Computed values

Crystal	Space group	Functional	Result
HfTi₃Si₄	Pm	r2SCAN	convex hull distance ΔE_hull 17 meV per atom; cohesive energy 5.68 eV atom⁻¹; D(EF) 0.24 per eV per atom; unenhanced Sommerfeld coefficient γ 4.48 mJ/(mol K²); theoretical density 5.88 g cm⁻³; heat of formation with spin-orbit effects included -0.798 eV atom⁻¹
VFe₄Zn	F4̄3m	r2SCAN	convex hull distance ΔE_hull 114 meV per atom; cohesive energy 4.11 eV atom⁻¹; D(EF) 0.33 per eV per atom; unenhanced Sommerfeld coefficient γ 4.62 mJ/(mol K²); theoretical density 7.41 g cm⁻³
YbTaH7	P21/m	r2SCAN	convex hull distance ΔE_hull 0.0 meV per atom; cohesive energy 3.27 eV atom⁻¹; D(EF) 0.18 per eV per atom; unenhanced Sommerfeld coefficient γ 3.78 mJ/(mol K²); theoretical density 7.41 g cm⁻³; heat of formation with spin-orbit effects included -0.344 eV atom⁻¹
MnAu₁₄Al	P4/mmm	r2SCAN	convex hull distance ΔE_hull 22 meV per atom; cohesive energy 3.53 eV atom⁻¹; D(EF) 0.31 per eV per atom; unenhanced Sommerfeld coefficient γ 11.7 mJ/(mol K²); theoretical density 17.12 g cm⁻³; heat of formation with spin-orbit effects included -0.112 eV atom⁻¹
Y₃Au₇Sn₃	P6₃/m	r2SCAN	convex hull distance ΔE_hull 11 meV per atom; cohesive energy 4.24 eV atom⁻¹; D(EF) 0.38 per eV per atom; unenhanced Sommerfeld coefficient γ 11.6 mJ/(mol K²); theoretical density 12.03 g cm⁻³; heat of formation with spin-orbit effects included -0.705 eV atom⁻¹
Y₄SiSe₃	Cmmm	r2SCAN	convex hull distance ΔE_hull 3 meV per atom; cohesive energy 5.42 eV atom⁻¹; D(EF) 0.34 per eV per atom; unenhanced Sommerfeld coefficient γ 6.48 mJ/(mol K²); theoretical density 5.28 g cm⁻³
Ca₄IrO₆	R3̄c	r2SCAN	convex hull distance ΔE_hull 30 meV per atom; cohesive energy 5.55 eV atom⁻¹; D(EF) 0.07 per eV per atom; unenhanced Sommerfeld coefficient γ 1.9 mJ/(mol K²); theoretical density 5.32 g cm⁻³; heat of formation with spin-orbit effects included -2.609 eV atom⁻¹
Ta₂WMo	Fm3̄m	r2SCAN	convex hull distance ΔE_hull 11 meV per atom; cohesive energy 7.52 eV atom⁻¹; D(EF) 0.72 per eV per atom; unenhanced Sommerfeld coefficient γ 6.76 mJ/(mol K²); theoretical density 15.94 g cm⁻³; heat of formation with spin-orbit effects included -0.147 eV atom⁻¹
Rh₈SnGe₂	Immm	r2SCAN	convex hull distance ΔE_hull 89 meV per atom; cohesive energy 5.23 eV atom⁻¹; D(EF) 0.85 per eV per atom; unenhanced Sommerfeld coefficient γ 22.1 mJ/(mol K²); theoretical density 11.15 g cm⁻³; heat of formation with spin-orbit effects included -0.269 eV atom⁻¹
La₃Co₄Al₂	C2/m	r2SCAN	convex hull distance ΔE_hull 100 meV per atom; cohesive energy 4.38 eV atom⁻¹; D(EF) 0.63 per eV per atom; unenhanced Sommerfeld coefficient γ 13.50 mJ/(mol K²); theoretical density 6.35 g cm⁻³
V₃FePt₁₂	P4/mmm	r2SCAN	convex hull distance ΔE_hull 0.0 meV per atom; cohesive energy 5.90 eV atom⁻¹; D(EF) 0.93 per eV per atom; unenhanced Sommerfeld coefficient γ 35.2 mJ/(mol K²); theoretical density 17.91 g cm⁻³; heat of formation with spin-orbit effects included -0.453 eV atom⁻¹
MgPt₂Al	Fm3̄m	r2SCAN	convex hull distance ΔE_hull 54 meV per atom; cohesive energy 5.14 eV atom⁻¹; D(EF) 0.37 per eV per atom; unenhanced Sommerfeld coefficient γ 3.48 mJ/(mol K²); theoretical density 12.37 g cm⁻³; heat of formation with spin-orbit effects included -0.934 eV atom⁻¹
Zr3TiIn2	Cmmm	r2SCAN	convex hull distance ΔE_hull 44 meV per atom; cohesive energy 4.71 eV atom⁻¹; D(EF) 0.76 per eV per atom; unenhanced Sommerfeld coefficient γ 10.74 mJ/(mol K²); theoretical density 7.09 g cm⁻³
CaLaBi	I4/mmm	r2SCAN+rVV10	convex hull distance ΔE_hull 27 meV per atom; cohesive energy 3.90 eV atom⁻¹; D(EF) 0.63 per eV per atom; unenhanced Sommerfeld coefficient γ 4.50 mJ/(mol K²); theoretical density 6.56 g cm⁻³; heat of formation with spin-orbit effects included -0.884 eV atom⁻¹
CoRh5Ga4	P4/mmm	r2SCAN	convex hull distance ΔE_hull 35 meV per atom; cohesive energy 4.91 eV atom⁻¹; D(EF) 0.23 per eV per atom; unenhanced Sommerfeld coefficient γ 5.5 mJ/(mol K²); theoretical density 10.55 g cm⁻³
La₄PtSn	P2₁/m	r2SCAN	convex hull distance ΔE_hull 71 meV per atom; cohesive energy 4.88 eV atom⁻¹; D(EF) 0.91 per eV per atom; unenhanced Sommerfeld coefficient γ 12.84 mJ/(mol K²); theoretical density 7.22 g cm⁻³; heat of formation with spin-orbit effects included -0.769 eV atom⁻¹
Mg3Pd2Ga4	C2/m	r2SCAN	convex hull distance ΔE_hull 8 meV per atom; cohesive energy 3.19 eV atom⁻¹; D(EF) 0.31 per eV per atom; unenhanced Sommerfeld coefficient γ 6.66 mJ/(mol K²); theoretical density 6.18 g cm⁻³
MnPd3Ag2	Cmmm	r2SCAN	convex hull distance ΔE_hull 22 meV per atom; cohesive energy 3.79 eV atom⁻¹; D(EF) 0.20 per eV per atom; unenhanced Sommerfeld coefficient γ 2.82 mJ/(mol K²); theoretical density 10.43 g cm⁻³
WMoTeS₃	P3m1	r2SCAN+rVV10	convex hull distance ΔE_hull 65 meV per atom; cohesive energy 5.07 eV atom⁻¹; D(EF) 0.06 per eV per atom; unenhanced Sommerfeld coefficient γ 0.78 mJ/(mol K²); theoretical density 7.06 g cm⁻³; heat of formation with spin-orbit effects included -0.703 eV atom⁻¹
CuAsTeO₆	P3̄1c	r2SCAN+U	convex hull distance ΔE_hull 91 meV per atom; D(EF) 0.03 per eV per atom; unenhanced Sommerfeld coefficient γ 0.63 mJ/(mol K²); theoretical density 5.84 g cm⁻³; heat of formation with spin-orbit effects included -1.073 eV atom⁻¹
Ti₂NbSe₄	C2/m	r2SCAN	convex hull distance ΔE_hull 69 meV per atom; cohesive energy 4.89 eV atom⁻¹; D(EF) 0.38 per eV per atom; unenhanced Sommerfeld coefficient γ 6.23 mJ/(mol K²); theoretical density 5.90 g cm⁻³
NpAm(PO₄)₂	P1̄	r2SCAN	convex hull distance ΔE_hull 0.0 meV per atom; cohesive energy 6.07 eV atom⁻¹; D(EF) 0.60 per eV per atom; unenhanced Sommerfeld coefficient γ 17.0 mJ/(mol K²); theoretical density 7.50 g cm⁻³; heat of formation with spin-orbit effects included -3.050 eV atom⁻¹
Ba₉Sb₃N₂	P3̄m1	r2SCAN+rVV10	convex hull distance ΔE_hull 61 meV per atom; cohesive energy 3.70 eV atom⁻¹; D(EF) 0.48 per eV per atom; unenhanced Sommerfeld coefficient γ 16.0 mJ/(mol K²); theoretical density 5.56 g cm⁻³; heat of formation with spin-orbit effects included -0.989 eV atom⁻¹
Sr₆Mg₅In	Cmmm	r2SCAN	convex hull distance ΔE_hull 47 meV per atom; cohesive energy 1.95 eV atom⁻¹; D(EF) 0.78 per eV per atom; unenhanced Sommerfeld coefficient γ 22.1 mJ/(mol K²); theoretical density 2.92 g cm⁻³
Ti₅Co₄Ir	P4/mmm	r2SCAN	convex hull distance ΔE_hull 14 meV per atom; cohesive energy 5.47 eV atom⁻¹; D(EF) 0.53 per eV per atom; unenhanced Sommerfeld coefficient γ 12.6 mJ/(mol K²); theoretical density 8.11 g cm⁻³; heat of formation with spin-orbit effects included -0.523 eV atom⁻¹
MgNbIr₂	P4/mmm	r2SCAN	convex hull distance ΔE_hull 38 meV per atom; cohesive energy 6.14 eV atom⁻¹; D(EF) 0.68 per eV per atom; unenhanced Sommerfeld coefficient γ 6.40 mJ/(mol K²); theoretical density 13.4 g cm⁻³; heat of formation with spin-orbit effects included -0.533 eV atom⁻¹
Sc₃IrCu₂	P3̄m1	r2SCAN	convex hull distance ΔE_hull 0.0 meV per atom; cohesive energy 5.09 eV atom⁻¹; D(EF) 0.59 per eV per atom; unenhanced Sommerfeld coefficient γ 8.28 mJ/(mol K²); theoretical density 7.48 g cm⁻³; heat of formation with spin-orbit effects included -0.586 eV atom⁻¹
Y2Zn5Ga3	P-4m2	r2SCAN	convex hull distance ΔE_hull 42 meV per atom; cohesive energy 2.87 eV atom⁻¹; D(EF) 0.32 per eV per atom; unenhanced Sommerfeld coefficient γ 7.5 mJ/(mol K²); theoretical density 6.62 g cm⁻³
LaPd₂In	P6₃/mmc	r2SCAN	convex hull distance ΔE_hull 0.0 meV per atom; cohesive energy 4.48 eV atom⁻¹; D(EF) 0.49 per eV per atom; unenhanced Sommerfeld coefficient γ 4.60 mJ/(mol K²); theoretical density 8.76 g cm⁻³
Sr₃Ag₄Zn₂	C2/m	r2SCAN	convex hull distance ΔE_hull 11 meV per atom; cohesive energy 2.47 eV atom⁻¹; D(EF) 0.51 per eV per atom; unenhanced Sommerfeld coefficient γ 10.80 mJ/(mol K²); theoretical density 5.80 g cm⁻³
PuRuGaH₂	Cmcm	r2SCAN	convex hull distance ΔE_hull 0.0 meV per atom; cohesive energy 3.93 eV atom⁻¹; D(EF) 0.51 per eV per atom; unenhanced Sommerfeld coefficient γ 6.00 mJ/(mol K²); theoretical density 11.11 g cm⁻³; heat of formation with spin-orbit effects included -0.519 eV atom⁻¹
HfZrMoCu	F4̄3m	r2SCAN	convex hull distance ΔE_hull 82 meV per atom; cohesive energy 5.47 eV atom⁻¹; D(EF) 0.66 per eV per atom; unenhanced Sommerfeld coefficient γ 6.24 mJ/(mol K²); theoretical density 10.09 g cm⁻³; heat of formation with spin-orbit effects included -0.076 eV atom⁻¹